First-principles data

1. Mn₂TmO₆ in No. 162: DFT-r2SCAN (remark: 4f moments left out) maximum atomic magnetic moment μ_max 2.30 μB, saturation magnetic polarisation J_s 0.60 T, absolute DOS spin polarization at E_F 100 %, E(lowest non-FM order) − E(FM) 18 meV per magnetic atom
2. Na4Al3Si3O12Cl in P-43n: DFT-r2SCAN bulk modulus K 59 GPa; vs experiment: bulk modulus = 52 GPa (sodalite, single crystal, K' assumed 4, DAC single-crystal XRD)
3. CeCuGeH in P-3m1: DFT-HSE06 maximum atomic magnetic moment μ_max 1.01 μB, saturation magnetic polarisation J_s 0.02 T
4. MnLa₂N₃ in No. 71: DFT-r2SCAN average volume per atom 15.2 A^3/atom
5. PdGeBi in C2/m: r2SCAN+rVV10 exfoliation energy (E_exf) 43.8 meV/Å², layer exfoliation energy (ΔE_exf) 117 meV/atom, Fermi-level DOS of the isolated layer 0.23 per eV per atom, work function of the layer 3.91 eV, layer thickness d (between outermost atomic centres) 5.79 angstrom
6. ScB₃O₆ in No. 5, positive charge carriers (holes): HSE06 + SOC peak relaxation-time-normalized power factor at 300 K 6.4 ×10¹⁰ W/(m K² s), peak relaxation-time-normalized power factor at 600 K 13 ×10¹⁰ W/(m K² s), peak relaxation-time-normalized power factor at 900 K 16 ×10¹⁰ W/(m K² s)
7. Zn₅Au₂Pd₂ in No. 2: DFT-r2SCAN L* value 84, CIELAB a* 5, CIELAB b* 12, CIELAB chroma C* 13
8. TeSeO₄ in No. 9: DFT-r2SCAN calculated VBM–CBM gap 3.41 eV
9. SrPbWMoO8 in I-4: DFT-r2SCAN CBM effective mass 1.52 m0
10. BiSnSb in No. 156: r2SCAN+rVV10 minimum Sn–Sb interatomic distance 3.03 angstrom, minimum Sn–Bi interatomic distance 3.14 angstrom
11. TiCu₂Te₃ in No. 12, (1 0 0) facet, terminated by Cu over 2 Te: DFT-r2SCAN work function φ 4.51 eV
12. Ni₆Pd₂Mn in No. 12: PET-OMat-S (machine-learned potential) average volume per atom 12.1 A^3/atom
13. Sc2NiIrGa4 in Amm2: DFT-r2SCAN C11 157 GPa, C12 120 GPa, C13 86.1 GPa, C22 207 GPa, C23 86.7 GPa, C33 199 GPa
14. iron(II) titanate in No. 9: r2SCAN+U with the gap of HSE06, with independent particles thin-film extinction coefficient (k) at λ = 365 nm 0.21, Re(ñ) of the film at 365 nm 2.62
15. SrCa3Mg8 in R3m: DFT-r2SCAN interband imaginary permittivity ε″ at 3 eV 6.4, interband imaginary permittivity ε″ at 5 eV 2.5
16. VZn₄Li₃S₈ in No. 81: DFT-r2SCAN net magnetization 0.00 Bohr magnetons per atom